First-principles data

Calculations on hcp Cu with SevenNet-l3i5 (machine-learned potential) yield a volume of the unit cell of 23.57 Å³, a number of atoms in the cell of 2 and a volume per atom of 11.79 Å³.

With HSEsol, we obtain for SrMgZn$_{2}$ [Amm2, no. 38] a volume of the unit cell (8 atoms) of 196.0 Å³ and a volume per atom of 24.50 Å³.